Calculated properties

crystal & symmetry & system & functional & remark & result \\
\hline
Ga₂SiTe & I-42d & positive charge carriers (holes) & r²SCAN+SOC & The undoped crystal's own electrons and holes change the coefficient by 10 μV/K or more up to 10¹⁸ per cm³ at 900 K, and the second set's often at heavier doping and lower temperature too. Those values hang on the gap, and on giving electrons and holes the same relaxation time. r2SCAN usually makes a gap too narrow. HSE06 gives these bands a gap of 1.28 eV & S (300 K, doping 1e+18 cm⁻³) 384 uV/K; S (300 K, doping 1e+19 cm⁻³) 216 uV/K; S (300 K, doping 1e+20 cm⁻³) 94 uV/K; S (300 K, doping 1e+21 cm⁻³) 36 uV/K \\
Ag₂CuPSe₄ & I-4 & positive charge carriers (holes) & r²SCAN+SOC & The undoped crystal's own electrons and holes change the coefficient by 10 μV/K or more up to 10¹⁸ per cm³ at 600 K and up to 10¹⁹ at 900 K, and the second set's often at heavier doping and lower temperature too. Those values, of which some even have their sign reversed, hang on the gap, and on giving electrons and holes the same relaxation time. r2SCAN usually makes a gap too narrow. HSE06 gives these bands a gap of 1.22 eV & S (300 K, doping 1e+18 cm⁻³) 617 uV/K; S (300 K, doping 1e+19 cm⁻³) 422 uV/K; S (300 K, doping 1e+20 cm⁻³) 246 uV/K; S (300 K, doping 1e+21 cm⁻³) 114 uV/K \\
zinc-blende AlAs & F-43m & electrons & r²SCAN+SOC & - & S (300 K, doping 1e+18 cm⁻³) -458 uV/K; S (300 K, doping 1e+19 cm⁻³) -264 uV/K; S (300 K, doping 1e+20 cm⁻³) -100 uV/K; S (300 K, doping 1e+21 cm⁻³) -28 uV/K \\
Y(CN₂)F & P2₁/m & conduction-band electrons & HSE06+SOC & - & S (300 K, doping 1e+18 cm⁻³) -531 uV/K; S (300 K, doping 1e+19 cm⁻³) -334 uV/K; S (300 K, doping 1e+20 cm⁻³) -150 uV/K; S (300 K, doping 1e+21 cm⁻³) -37 uV/K \\
Ba5OSe4 & I4 & holes & HSE06+SOC & - & S (300 K, doping 1e+18 cm⁻³) 528 uV/K; S (300 K, doping 1e+19 cm⁻³) 335 uV/K; S (300 K, doping 1e+20 cm⁻³) 173 uV/K; S (300 K, doping 1e+21 cm⁻³) 73 uV/K \\
CsBa2Nb3O10 & P4/mmm & holes & HSE06+SOC & - & S (300 K, doping 1e+18 cm⁻³) 610 uV/K; S (300 K, doping 1e+19 cm⁻³) 411 uV/K; S (300 K, doping 1e+20 cm⁻³) 213 uV/K; S (300 K, doping 1e+21 cm⁻³) 65 uV/K \\
Sc₂(CN₂)₃ (scandium carbodiimide) & C2/m & conduction-band electrons & HSE06+SOC & - & S (300 K, doping 1e+18 cm⁻³) -594 uV/K; S (300 K, doping 1e+19 cm⁻³) -396 uV/K; S (300 K, doping 1e+20 cm⁻³) -198 uV/K; S (300 K, doping 1e+21 cm⁻³) -38 uV/K \\
LiTaO₂ & P6₃/mmc & conduction-band electrons & HSE06+SOC & - & S (300 K, doping 1e+18 cm⁻³) -601 uV/K; S (300 K, doping 1e+19 cm⁻³) -404 uV/K; S (300 K, doping 1e+20 cm⁻³) -222 uV/K; S (300 K, doping 1e+21 cm⁻³) -110 uV/K \\
KLiYF₅ (KLYF) & P2₁/c & conduction-band electrons & r²SCAN+SOC & - & S (300 K, doping 1e+18 cm⁻³) -437 uV/K; S (300 K, doping 1e+19 cm⁻³) -244 uV/K; S (300 K, doping 1e+20 cm⁻³) -88 uV/K \\